Calculated properties

When PtCrTaO6 in No. 102 is calculated with r2SCAN+U, the Curie-Weiss temperature θ_CW is -35 K.
We ran r2SCAN+U on Y2Co2O7 in No. 148 (remark: Some of its fitted couplings may be false, so none of these values can be relied on) and found that its Curie-Weiss temperature θ_CW is -82 K.
When Ni3OF5 in No. 10 is calculated with r2SCAN+U, the Curie-Weiss temperature θ_CW is 143 K.
We ran r2SCAN+U+rVV10 on MnV5Cl12 in No. 12 and found that its Curie-Weiss temperature θ_CW is -141 K.